DFT results

Ca2LaIr (space group Cmcm) by r2SCAN meta-GGA -> volume of the conventional unit cell (Z = 4) 506.6 Å³
W3NbAl2N2 (space group P3m1) by MS1 -> volume of the conventional unit cell (Z = 1) 103.9 Å³
MnBi2Se2Te2 (space group R3m) by MACE-MPA-0+D3(BJ) (machine-learned potential) -> volume of the conventional unit cell (hexagonal axes, Z = 3) 591.2 Å³, volume per atom 28.15 Å³
Lu4C3 (space group I-43d) by r2SCAN meta-GGA -> volume of the conventional unit cell 441.6 Å³, number of atoms in the cell 28, volume per atom 15.77 Å³
rhombohedral Sb2Te3 (space group R-3m) by optB86b-vdW -> volume of the conventional unit cell (hexagonal axes) 489.3 Å³, number of atoms in the cell 15
PtTiF7 (space group P1) by r2SCAN+rVV10 -> volume of the conventional unit cell 473.0 Å³, number of atoms in the cell 36
BiTeS2O (space group P4/nmm) by MACE-MPA-0 (machine-learned potential) -> volume of the conventional unit cell 218.6 Å³, number of atoms in the cell 10
Hf2SnS4TeSe (space group Cm) by r2SCAN+D3(BJ) -> volume of the conventional unit cell (Z = 2) 460.0 Å³
TiPt6Si4 (space group P-6m2) by r2SCAN+SOC -> volume of the conventional unit cell 164.9 Å³, number of formula units Z 1, volume per atom 14.99 Å³
LiV15C8 (space group Cm) by r2SCAN meta-GGA -> volume of the conventional unit cell (48 atoms) 517.9 Å³
Rb2GeTe3O12 (space group R-3m) by r2SCAN meta-GGA -> volume of the conventional unit cell (hexagonal axes, 54 atoms) 750.6 Å³
MgZn2Se3 (space group P-3m1) by r2SCAN meta-GGA -> volume of the conventional unit cell 116.2 Å³, number of formula units Z 1
ThSi (space group Fm-3m) by r2SCAN meta-GGA -> volume of the conventional unit cell 221.6 Å³, number of formula units Z 4
TiMo8 (space group I4/mmm) by r2SCAN meta-GGA -> volume of the conventional unit cell 281.4 Å³, number of formula units Z 2
Pb2Hg2SSe3 (space group P3m1) by r2SCAN meta-GGA -> volume of the conventional unit cell 265.8 Å³, number of atoms in the cell 8
La2SSe2 (space group P-6m2) by PET-MAD-S 1.6+D3(BJ) (machine-learned potential) -> volume of the conventional unit cell (5 atoms) 171.3 Å³
Ni3Fe (space group Pmmm) by DFT-LDA -> volume of the conventional unit cell 40.85 Å³, number of atoms in the cell 4
ScPSe (space group Pnma) by r2SCAN meta-GGA -> volume of the conventional unit cell 220.9 Å³, number of formula units Z 4
VMoGe4 (space group C2/m) by HSE06 hybrid DFT -> volume of the conventional unit cell (Z = 2) 174.7 Å³
Co3GeTe4 (space group I-42m) by r2SCAN meta-GGA -> volume of the conventional unit cell (Z = 2) 429.3 Å³
ZrSi2-type HfSi2 by SevenNet-l3i5 (machine-learned potential) -> volume of the conventional unit cell 196.9 Å³, number of formula units Z 4
CsLa2CAs (space group P4mm) by DFT (PBEsol) -> volume of the conventional unit cell (5 atoms) 184.4 Å³, volume per atom 36.88 Å³
NbV4Ge (space group Cmmm) by DFT (PBEsol) -> volume of the conventional unit cell (Z = 2) 167.6 Å³, volume per atom 13.97 Å³
MgGaAlSe2Te2 (space group C2) by HSE06 hybrid DFT -> volume of the conventional unit cell 405.7 Å³, number of formula units Z 2